ordered Mg0.5Zn0.5Te in P3m1, conduction electrons / HSE06 + spin-orbit coupling / Seebeck coefficient S at T = 900 K and doping concentration 1e+18 cm⁻³ -403 μV/K / Seebeck coefficient S at T = 900 K and doping concentration 1e+19 cm⁻³ -216 μV/K / Seebeck coefficient S at T = 900 K and doping concentration 1e+20 cm⁻³ -96 μV/K
In0.5Al0.125Ga0.375As0.6875P0.3125/In0.5Al0.125Ga0.375As interface, strained to In0.0625Ga0.9375As (001) / HSE06 + spin-orbit coupling / conduction band offset (In0.5Al0.125Ga0.375As relative to In0.5Al0.125Ga0.375As0.6875P0.3125) -0.148 eV / valence band offset (In0.5Al0.125Ga0.375As0.6875P0.3125 relative to In0.5Al0.125Ga0.375As) -0.151 eV / calculated band gap E_g of In0.5Al0.125Ga0.375As0.6875P0.3125 1.20 eV / calculated band gap E_g of In0.5Al0.125Ga0.375As 0.902 eV
Pd2RuF8 in C2/m / r²SCAN shifted to the HSE06 gap / index of refraction at 26° to the a-axis for a wavelength of 589 nm 2.01 / refractive index (589 nm, 21° from c) 2.16 / refractive index n along [010] at λ = 589 nm 2.29
V3W2Ru in P4/mmm / r2SCAN / Im ε_inter at ħω = 3 eV 23 / Im ε_inter at ħω = 5 eV 16